r2SCAN+rVV10 predicts that the C16H12MnN2O4(010) surface in P-1, no. 2 (terminated by a half layer of H, with a half layer of H and C beneath) has an energy per unit area to cleave the crystal of 16.3 meV Å⁻² and an azimuthally averaged tensile surface stress of 0.2 N/m.
r2SCAN+rVV10 predicts that dipotassium tritelluride in Pnma, no. 62 has a net magnetic moment μ of 0.00 Bohr magnetons per atom.
r2SCAN shifted to the HSE06 gap predicts that BaCaTiO4 in P21/m, no. 11 has a refractive index in the long-wavelength limit of 1.85, an electronic part of the relative permittivity (εel) of 3.42, an index of refraction n for 589 nm light of 1.88, a Δn (long-wavelength limit) of 0.078, a birefringence Δn at 589 nm of 0.084 and an Abbe coefficient of 37.
r²SCAN gives CaPtSiO5 in P-1, no. 2 an energy above the lowest-energy combination of other phases of 46 meV per atom.
r²SCAN predicts that iron thiosilicate in P-42m, no. 111 has a bulk modulus B0 of 51 GPa.
r²SCAN predicts that Ba4Zn2Sb3P in Cm, no. 8 has a ΔEf of -1.07 eV per atom.
r²SCAN gives Ba2HfS4 in I4/mmm, no. 139 (-0.75% biaxial strain in the (001) plane) a static k value of 28.6.
r2SCAN+rVV10 gives non-crystalline 31.5Al2O3·29.8La2O3·38.7MgO (remark: a learned potential made the glass; this method failed its lab check; its conductivities tend to be low) a harmonic (Allen-Feldman) thermal conductivity at 100 K of 0.406 W/(m·K), a harmonic (Allen-Feldman) thermal conductivity at 150 K of 0.583 W/(m·K), a harmonic (Allen-Feldman) thermal conductivity at 200 K of 0.709 W/(m·K), a harmonic (Allen-Feldman) thermal conductivity at 250 K of 0.796 W/(m·K), a harmonic (Allen-Feldman) thermal conductivity at 400 K of 0.932 W/(m·K) and a harmonic (Allen-Feldman) thermal conductivity at 500 K of 0.974 W/(m·K).
r²SCAN predicts that yttrium oxytungstate in P212121, no. 19 has an E_coh (SOC) of 6.94 eV per atom.
r²SCAN gives CaYS2 in P63/mmc, no. 194 an imaginary part of the dielectric constant due to interband transitions at 3 eV of 0.83 and an imaginary part of the dielectric constant due to interband transitions at 5 eV of 3.3.
r²SCAN gives the (10-14) surface of Y2NS in R-3m (ending in Y over NS) an outward relaxation of surface Y atoms relative to the slab center of -0.16 Å.
r²SCAN predicts that LaHfNi4Al2 in P-6m2, no. 187 has an imaginary part of the dielectric constant due to interband transitions at 0.5 eV of 70, an imaginary part of the dielectric constant due to interband transitions at 0.75 eV of 35, an imaginary part of the dielectric constant due to interband transitions at 1 eV of 28, an imaginary part of the dielectric constant due to interband transitions at 1.25 eV of 20, an imaginary part of the dielectric constant due to interband transitions at 1.5 eV of 19 and an imaginary part of the dielectric constant due to interband transitions at 2 eV of 18.